DFT results

With HSE06 hybrid DFT, we obtain for AgBiSCl₂ in Cmcm a unit-cell volume of 496.4 Å³ and a number of formula units Z of 4.